First-principles data

At the r2SCAN+rVV10 level, AcI3 (P63/mmc) shows a cell volume of 423.9 Å³ and a number of formula units Z of 2.